SevenNet-l3i5 (machine-learned potential) gives cubic Au3SO4F (P-43m) a volume of the conventional unit cell (9 atoms) of 136.4 Å³ and a volume per atom of 15.15 Å³.

PET-OMat-S+D3(BJ) (machine-learned potential) gives BSi2P (I-42d) a unit cell volume (Z = 4) of 238.8 Å³.

DFT (r2SCAN) gives trigonal BaSr4Ta2Nb2O15 (P3m1) a cell volume (Z = 1) of 326.0 Å³.

DFT (r2SCAN) gives monoclinic Ni2Au3Zn4 (C2/m) a unit-cell volume (18 atoms) of 254.5 Å³ and a volume per atom of 14.14 Å³.

DFT (r2SCAN) predicts that half-Heusler ScPdSb (F-43m) has a unit cell volume of 255.7 Å³ and a number of atoms in the cell of 12.

r2SCAN+rVV10 predicts that BaGaBi (P63mc) has a unit cell volume of 201.9 Å³, a number of atoms in the cell of 6 and a volume per atom of 33.65 Å³.

DFT (r2SCAN) gives triclinic TaNbS5 (P1) a cell volume V (Z = 3) of 486.5 Å³.

DFT (r2SCAN) gives hexagonal LaPd3Ge2 (P6/mmm) a cell volume of 112.3 Å³ and a number of atoms in the cell of 6.

DFT (r2SCAN) predicts that orthorhombic HfZr2N3 (Immm) has a unit cell volume (12 atoms) of 142.9 Å³.

DFT-PBEsol predicts that Ge4SSe2Te (C2/m) has a cell volume V of 349.1 Å³ and a number of formula units Z of 2.

PET-MAD-S 1.6 (machine-learned potential) predicts that tetragonal HfZrGe2O8 (I-4) has a cell volume of 249.3 Å³, a number of formula units Z of 2 and a volume per atom of 10.39 Å³.

DFT (r2SCAN) gives cubic K2GeH6 (Fm-3m) a cell volume (Z = 4) of 484.9 Å³.

MACE-MPA-0+D3(BJ) (machine-learned potential) predicts that tetragonal CO2 (P42/mnm) (remark: doubtful: it relaxed to a cell whose proportions differ from the given one's by over 8%) has a volume of the conventional unit cell (Z = 2) of 102.5 Å³ and a volume per atom of 17.08 Å³.

DFT (r2SCAN) gives tetragonal BaRh2P2 (I4/mmm) a volume of the conventional unit cell of 198.3 Å³ and a number of formula units Z of 2.

DFT (r2SCAN) gives cubic Hf2FeCu (Fm-3m) a conventional cell volume (Z = 4) of 259.9 Å³.

revPBE gives tetragonal Ba2InNbO6 (P4/mmm) a volume of the conventional unit cell (Z = 1) of 153.6 Å³.

DFT (r2SCAN) gives TiNb2Fe6Sn3 (Immm) a unit cell volume (Z = 2) of 354.0 Å³ and a volume per atom of 14.75 Å³.

r2SCAN+SOC gives TaTiW6 (Cmmm) a unit cell volume (16 atoms) of 256.8 Å³.

PET-OMat-S (machine-learned potential) predicts that ZrCu4Cd (F-43m) has a unit cell volume (24 atoms) of 351.6 Å³.

DFT (r2SCAN) predicts that Ta2Nb5Pt (I4/mmm) has a volume of the conventional unit cell (16 atoms) of 280.6 Å³ and a volume per atom of 17.54 Å³.

DFT (r2SCAN) gives orthorhombic LaPdSiGe (Amm2) a unit-cell volume of 326.9 Å³, a number of formula units Z of 4 and a volume per atom of 20.43 Å³.

rev-vdW-DF2 gives triclinic RbI2 (P-1) a unit cell volume (Z = 4) of 562.6 Å³.

r2SCAN+rVV10 predicts that CaSb4Te4 (P-3m1) has a conventional cell volume of 291.5 Å³ and a number of formula units Z of 1.

DFT-PBEsol gives rhombohedral GeSiC2 (R3m) a cell volume V (hexagonal axes) of 133.3 Å³, a number of atoms in the cell of 12 and a volume per atom of 11.11 Å³.